DFT results

Within Boltzmann equation in PET-MAD (on a structure that the potential relaxed and DFT didn't), Ag3Na2P2Rb (R-3m) (temperature: 300) is found to have a free path beyond which half of the heat is carried at 300 K by the Boltzmann equation in a learned potential of 6.9 nm.